DFT (PBEsol) run on Ba2Mg2AsPO (Cmcm) finished: heat of formation = -1.45 eV/atom
revTPSS run on anglesite (PbSO4) finished: heat of formation = -1.41 eV/atom; vs experiment: formation enthalpy -219.9 kcal/mol (BaSO4 type, 298 K)